## C11H18Cl3N3O3 in Pc
r2SCAN+rVV10 results
ΔE_hull: 241 meV/atom
cohesive energy per atom: 4.39 eV per atom
density: 1.57 g/cc

## K(110) on MgO(110) (rock salt structure)
r2SCAN+rVV10 results
remark: this method failed a lab check: a work of adhesion's change between two substrates
work of separation: 0.80 J/m2
metal–substrate work of adhesion Wa (not exceeding 2σ_metal): 0.26 J/m2
angle of contact: 0 deg

## ScMnCu4Zn2 in P4/mmm
r2SCAN meta-GGA results
computed Eg: 0.00 eV

## SrLaAgTe3(010) in No. 63, Sr-terminated, with 2 Te beneath
r2SCAN+rVV10 results
computed surface electronic gap: 1.16 eV

## Na2UO2(P2O7) in No. 33
r2SCAN meta-GGA results
Vzz at the U nucleus: 95.8 ×10²¹ V/m²
EFG asymmetry parameter η at the U site: 0.25

## InGaAs (In content 75%)–AlAs heterointerface grown on In0.3125Ga0.6875As(110)
HSE06+SOC results
conduction band offset Ec(AlAs) − Ec(In0.75Ga0.25As): 0.724 eV
valence band offset Ev(In0.75Ga0.25As) − Ev(AlAs): 0.677 eV
computed band gap Eg of In0.75Ga0.25As: 0.495 eV
computed band gap Eg of AlAs: 1.90 eV

## SrNi2Si in No. 166
r2SCAN meta-GGA results
bulk modulus B0: 86 GPa

## Nb2Ru3Ir3 in No. 47
r2SCAN meta-GGA results
atomic volume: 14.7 Å3/atom

## Na3(CO3)2 in No. 58
r2SCAN meta-GGA results
electronic density of states at the Fermi level N(EF): 0.46 per eV per atom

## La2YFe2RuSi6 in C2/m
r2SCAN meta-GGA results
atomic volume: 18.0 Å3/atom

## SnSi2Ge3 in No. 8
PET-OMAD-S (machine-learned potential) results
ΔHf: 0.05 eV per atom

## orthorhombic BiVO4(011), terminated by BiO (out of BiVO2), with O, VO (out of BiVO2) and O beneath, from the bulk band edges
r2SCAN meta-GGA results
surface electron affinity (EA): 3.97 eV

## C8H8Cl2N2 in No. 14
r2SCAN+rVV10 results
CBM effective mass: 6.60 m_0

## Mg5NbRh6 in No. 65
r2SCAN meta-GGA results
ωp: 4.75 eV
rms band velocity at the Fermi level: 5.76 ×10⁵ m/s
ρλ: 13.2 ×10⁻¹⁶ Ω m²
lowest Drude plasma frequency: 4.51 eV
maximum plasma frequency: 5.12 eV
ρλ product along the best axis: 11.6 ×10⁻¹⁶ Ω m²

## Zr0.233Y0.767Si in Cmcm, random alloy
r2SCAN meta-GGA results
mixing enthalpy: 38.1 meV/atom
interaction parameter Ω: 0.426 eV per shared site
density: 4.72 g/cc
(V − V_Vegard)/V_Vegard: -0.3 %

## Ti3GeO in No. 63
r2SCAN meta-GGA results
PDOS(EF) of titanium 3d orbitals per eV per atom of Ti: 0.69
PDOS(EF) of germanium 4s orbitals per eV per atom of Ge: 0.006
PDOS(EF) of germanium 4p orbitals per eV per atom of Ge: 0.079
PDOS(EF) of oxygen 2p orbitals per eV per atom of O: 0.055

## Bi4GeTe7 in P-3m1
HSE06+SOC results
undoped Seebeck coefficient at 300 K: -22 uV/K

## interface between a-Si0.6La0.4O1.1N0.47 and 4H-SiC
r2SCAN with hybrid band edges results
remark: a learned potential made the glass
valence band offset Ev(4H-SiC) − Ev(Si0.6La0.4O1.1N0.47): 0.589 eV

## CaRh3Sn2 in P6mm
PET-OMat-S (machine-learned potential) results
lowest optical-branch frequency at the BZ center (negative for an imaginary mode): 61.55 1/cm

## Li4(OH)3Br in No. 11
r2SCAN meta-GGA results
F_vib including zero-point energy at 50 K: 130 meV/atom
F_vib including zero-point energy at 100 K: 129 meV/atom
F_vib including zero-point energy at 200 K: 121 meV/atom
F_vib including zero-point energy at 298 K: 107 meV/atom
F_vib including zero-point energy at 600 K: 32 meV/atom
F_vib including zero-point energy at 1000 K: -116 meV/atom

## ZrTe5 in Cmcm, +0.75% uniaxial strain along [001]
SCAN+rVV10 results
atomic volume: 33.8 Å3/atom

## NaAu3ZrTe4 in No. 111
PET-MAD-S 1.6 (machine-learned potential) results
atomic volume: 30.9 Å3/atom

## Ho4GaSbS9 in No. 41
r2SCAN meta-GGA results
Vzz at the Ga nucleus: -1.93 ×10²¹ V/m²
EFG asymmetry parameter η at the Ga site: 0.49
size of the Ga NMR quadrupolar coupling CQ: 7.96 MHz
frequency of the uppermost Ga NQR line: 4.14 MHz
Vzz at the Sb nucleus: -25.4 ×10²¹ V/m²
EFG asymmetry parameter η at the Sb site: 0.65

## In2Au2Sn3 in No. 139, uniaxial strain ε = +0.5% along [010]
r2SCAN meta-GGA results
DOS within ~0.2 eV of EF: 0.389 states/eV per atom